Task: estimate the HSE06 result for substitutional Bi on the Si site at the C49-TiSi2(131)/Si(111) interface (impurity sheet density 1.3×10¹⁴ cm⁻²) (remark: an idealized interface; the same calculation in r2SCAN failed its lab check).
Answer: electron injection barrier at the contact 0.69 eV and p-type Schottky barrier height 0.46 eV

Task: estimate the r2SCAN+rVV10 with HSE06 band edges result for rhombohedral RbSmO2(10-14) with a tantalum nitride (10-11) [P-62m] overlayer (remark: this method failed a lab check: a barrier's change between two metals on one substrate; 4f levels left out).
Answer: Schottky barrier Φn 0.66 eV and Schottky barrier Φp 4.22 eV

Q: What does r2SCAN with hybrid band edges give for amorphous Mg0.6Ti0.4O1.4 on Si (remark: a learned potential made the glass; this method failed its lab check)?
A: The barrier height for electrons going from Si to Mg0.6Ti0.4O1.4 is 1.045 eV and the barrier height for holes going from Si to Mg0.6Ti0.4O1.4 is 3.691 eV.

Q: What does r2SCAN+rVV10 with HSE06 band edges give for I4/mmm MoSi2(001) on I4/mmm Tb2O2Te(103) (remark: this method failed a lab check: a barrier's change between two metals on one substrate; 4f levels left out)?
A: The Schottky barrier Φn is 0.58 eV and the Schottky barrier Φp is 1.18 eV.

Q: What does r2SCAN+rVV10 with HSE06 band edges give for a bismuth(0001) contact to molybdenum diselenide monolayer (remark: this method failed a lab check: a barrier's change between two contacts, against spectra)?
A: The Schottky barrier Φn is 0.272 eV and the Schottky barrier Φp is 1.53 eV.

Q: What does r2SCAN+rVV10 with HSE06 band edges give for tetragonal Ga2AsP(100) [zincblende (110)] with a D0a Cu3Al(001) overlayer (remark: this method failed a lab check: a barrier's change between two metals on one substrate)?
A: The Schottky barrier Φn is 1.01 eV and the Schottky barrier Φp is 0.75 eV.

Q: What does r2SCAN+rVV10 with HSE06 band edges give for a molybdenum disilicide (110) contact to MoSi2N4 monolayer (remark: this method failed a lab check: a barrier's change between two contacts, against spectra)?
A: The Schottky barrier Φn is 0.205 eV and the Schottky barrier Φp is 2.17 eV.

Task: estimate the r2SCAN+rVV10 with HSE06 band edges result for stannite-type Cu2CdSnTe4(101) with a hexagonal Pt2B(0001) overlayer (remark: this method failed a lab check: a barrier's change between two metals on one substrate).
Answer: Schottky barrier Φn 0.05 eV and Schottky barrier Φp 0.46 eV

Q: What does r2SCAN+rVV10 with HSE06 band edges give for hexagonal tungsten disulfide (0001) with an orthorhombic chromium monoboride (021) overlayer (remark: this method failed a lab check: a barrier's change between two metals on one substrate)?
A: The Schottky barrier Φn is 0.70 eV and the Schottky barrier Φp is 0.81 eV.

Task: estimate the r2SCAN with HSE06 band edges result for the silicon(110)–trivanadium silicide interface, with S segregation (remark: this method failed its lab check).
Answer: Schottky barrier Φn 0.36 eV and Schottky barrier Φp 0.76 eV

Q: What does r2SCAN+rVV10 with HSE06 band edges give for monolayer h-BN on Rh(111)?
A: The Schottky barrier Φn is 3.157 eV and the Schottky barrier Φp is 2.464 eV.

Task: estimate the r2SCAN+rVV10 with HSE06 band edges result for rhombohedral MgPSe3(0001) with a bct indium(101) overlayer (remark: this method failed a lab check: a barrier's change between two metals on one substrate).
Answer: Schottky barrier Φn 0.398 eV and Schottky barrier Φp 2.60 eV

Task: estimate the r2SCAN+rVV10 with HSE06 band edges result for monolayer MoTe2 on Ti(10-10) (remark: the sheet didn't stay whole; this method failed a lab check: a barrier's change between two contacts, against spectra).
Answer: Schottky barrier Φn 0.742 eV and Schottky barrier Φp 0.634 eV

Task: estimate the r2SCAN+rVV10 with HSE06 band edges result for I41/amd Mo2N(101) on C2/m GaTe(20-1) (remark: this method failed a lab check: a barrier's change between two metals on one substrate).
Answer: Schottky barrier Φn 1.04 eV and Schottky barrier Φp 0.613 eV

Task: estimate the r2SCAN+rVV10 with HSE06 band edges result for orthorhombic rhodium(III) sulfide (100) with a cubic MgPd(100) overlayer (remark: this method failed a lab check: a barrier's change between two metals on one substrate).
Answer: Schottky barrier Φn 0.484 eV and Schottky barrier Φp 0.661 eV

Task: estimate the r2SCAN+rVV10 with HSE06 band edges result for orthorhombic ruthenium diantimonide (010) with a hexagonal niobium diselenide (0001) overlayer, coincidence cell 3 (remark: this method failed a lab check: a barrier's change between two metals on one substrate).
Answer: Schottky barrier Φn -0.123 eV and Schottky barrier Φp 0.645 eV